| crystal | symmetry | system | method | remark | result |
|---|---|---|---|---|---|
| orthorhombic B5IMg8N10 | Imma | Mg vacancy (V_Mg), site 8i at 0.2 0.25 0.03 | r2SCAN with HSE06 band edges | - | ZPL (e⁻ capture at q = -1) 1.62 eV; relaxation energy for electron capture in charge state -1 0.63 eV; avg. phonon energy (e⁻ capture at q = -1) 111 meV; lower-bound Huang-Rhys factor for capture of an electron by the defect with charge -1 5.6; classical nonradiative multiphonon (NMP) barrier for electron capture in charge state -1 0.40 eV; vertical emission energy for radiative electron capture by the -1 state 1.00 eV |
| tetragonal erbium phosphate | - | Er-site Mn (Mn_Er) | r2SCAN with HSE06 band edges | - | ZPL (e⁻ capture at q = 0) 6.15 eV; relaxation energy for electron capture in charge state 0 1.60 eV; avg. phonon energy (e⁻ capture at q = 0) 70 meV; lower-bound Huang-Rhys factor for capture of an electron by the defect with charge 0 23.0; classical nonradiative multiphonon (NMP) barrier for electron capture in charge state 0 3.24 eV; vertical emission energy for radiative electron capture by the 0 state 4.55 eV |
| tetragonal germanium disulfide | P42/nmc | S-site N (N_S) | r2SCAN+rVV10 with HSE06 band edges | - | ZPL (e⁻ capture at q = 0) 1.29 eV; relaxation energy for electron capture in charge state 0 0.52 eV; avg. phonon energy (e⁻ capture at q = 0) 44 meV; lower-bound Huang-Rhys factor for capture of an electron by the defect with charge 0 11.8; classical nonradiative multiphonon (NMP) barrier for electron capture in charge state 0 0.28 eV; vertical emission energy for radiative electron capture by the 0 state 0.77 eV |
| AlN | F-43m | V on Al's site | r2SCAN with HSE06 band edges | - | ZPL (e⁻ capture at q = +2) 2.60 eV; relaxation energy for electron capture in charge state +2 0.74 eV; avg. phonon energy (e⁻ capture at q = +2) 99 meV; lower-bound Huang-Rhys factor for capture of an electron by the defect with charge +2 7.5; vertical emission energy for radiative electron capture by the +2 state 1.86 eV |
| rhombohedral Ag3NO3Se | R3c | O-site C (C_O) | r2SCAN with HSE06 band edges | - | E_ZPL (hole capture, initial charge 0) 1.01 eV; E_rel (h⁺ capture at q = 0) 0.24 eV; average phonon energy ⟨ħω⟩ for hole trapping at a defect of charge 0 49 meV; ΔEb (classical, nonradiative hole capture, q = 0) 0.61 eV; free-to-bound emission peak (radiative hole capture, initial q = 0) 0.77 eV; 300 K emission peak width (FWHM) for capture of a VBM hole by the 0 charge state 0.30 eV |
| brookite titanium dioxide | Pbca | O-site C (C_O), site 8c at 0.18 0.51 0.35 | r2SCAN with HSE06 band edges | further charges may be stable | E_ZPL (hole capture, initial charge -2) 2.58 eV; E_rel (h⁺ capture at q = -2) 0.69 eV; average phonon energy ⟨ħω⟩ for hole trapping at a defect of charge -2 74 meV; lower bound on the electron–phonon coupling strength (Huang–Rhys S) for hole capture at defect charge -2 9.2; free-to-bound emission peak (radiative hole capture, initial q = -2) 1.90 eV |
| BeZnSi2As4 | I-4 | Si on Be's site | r2SCAN with HSE06 band edges | further charges may be stable | E_ZPL (hole capture, initial charge +1) 1.12 eV; E_rel (h⁺ capture at q = +1) 0.25 eV; average phonon energy ⟨ħω⟩ for hole trapping at a defect of charge +1 34 meV; lower bound on the electron–phonon coupling strength (Huang–Rhys S) for hole capture at defect charge +1 7.4; ΔEb (classical, nonradiative hole capture, q = +1) 0.73 eV; free-to-bound emission peak (radiative hole capture, initial q = +1) 0.86 eV |
| alumotantite (aluminum tantalate) | - | O interstitial (O_i) | r2SCAN with HSE06 band edges | - | E_ZPL (hole capture, initial charge -2) 2.81 eV; E_rel (h⁺ capture at q = -2) 1.32 eV; average phonon energy ⟨ħω⟩ for hole trapping at a defect of charge -2 55 meV; lower bound on the electron–phonon coupling strength (Huang–Rhys S) for hole capture at defect charge -2 24.2; ΔEb (classical, nonradiative hole capture, q = -2) 0.42 eV; free-to-bound emission peak (radiative hole capture, initial q = -2) 1.49 eV |
| triclinic Li8O9Ta2 | P-1 | Li interstitial (Li_i) | r2SCAN with HSE06 band edges | further charges may be stable | E_ZPL (hole capture, initial charge 0) 4.82 eV; E_rel (h⁺ capture at q = 0) 1.03 eV; average phonon energy ⟨ħω⟩ for hole trapping at a defect of charge 0 88 meV; lower bound on the electron–phonon coupling strength (Huang–Rhys S) for hole capture at defect charge 0 11.6; ΔEb (classical, nonradiative hole capture, q = 0) 3.50 eV; free-to-bound emission peak (radiative hole capture, initial q = 0) 3.80 eV |
| orthorhombic yttrium scandate | Ibca | O interstitial (O_i) | r2SCAN with HSE06 band edges | further charges may be stable | ZPL (e⁻ capture at q = 0) 3.21 eV; relaxation energy for electron capture in charge state 0 3.16 eV; avg. phonon energy (e⁻ capture at q = 0) 56 meV; lower-bound Huang-Rhys factor for capture of an electron by the defect with charge 0 56.7; classical nonradiative multiphonon (NMP) barrier for electron capture in charge state 0 0.00 eV |